First-principles data

Cr5Ga [Cmmm]; DFT-r2SCAN; visible light transmittance of a film 10 nm thick 23 %; −ε1/ε2 at 633 nm 0.00; optical reflectivity at a wavelength of 633 nm 50 %; polarization-dependent reflectance difference (633 nm) 5 points; average interband ε2 from 800 to 2500 nm 29.0; average 700–1350 nm optical absorption per particle volume for a small spherical nanoparticle in water 3.2 μm² per μm³